Simulation summary

Crystal, Symmetry, Theory, Remark, net magnetisation [μB per formula unit]
trigonal Na2Ag2Sn, P-3m1, DFT (r2SCAN), -, 0.00
orthorhombic TaVNi, Cmcm, DFT (r2SCAN), the magnetic order is undecided, 1.13
orthorhombic HfP2, Pnma, DFT (r2SCAN), -, 0.00
La5Ni, Cmcm, DFT (r2SCAN), -, 0.00
LaCoAgSi2, F222, PBEsol+SOC, another spin order may be lower, 1.20
PtNi2Zn, I-4m2, rMS-RPBEl, -, 1.47
monoclinic MgZr4O9, C2/m, DFT (r2SCAN), -, 0.00
monoclinic Bi2Ga4O8(O2), P21/c, r2SCAN+rVV10, -, 0.00
orthorhombic Cr3GeC, Cmcm, DFT (PBEsol), -, 0.00
La5Al3, I4/mcm, DFT (r2SCAN), -, 0.35
orthorhombic RhSb2, Pnnm, r2SCAN+rVV10, -, 0.00
CuVO3, I4/mmm, r2SCAN+U, -, 0.00